{"compound": "ScTa3Ru4", "space_group": "Pmmm", "method": "r²SCAN", "energy of formation [eV/atom]": -0.51}